Simulation summary

PbUHfS6 (space group P-31c) | r2SCAN+rVV10 | Pb-site V_zz: -1.64 ×10²¹ V/m² | electric field gradient asymmetry η at the lead nucleus: 0.00 | Hf-site V_zz: -3.90 ×10²¹ V/m² | electric field gradient asymmetry η at the hafnium nucleus: 0.00 | Hf quadrupolar coupling constant C_Q (absolute value): 317 MHz | Hf NQR frequency ν_NQR (highest line): 68.0 MHz